DFT results

Ba2Pd4InGe in P-3m1 by r²SCAN => minimum Pd–Ge interatomic distance 2.65 Å, minimum Pd–In interatomic distance 2.67 Å, minimum Ba–Pd interatomic distance 3.18 Å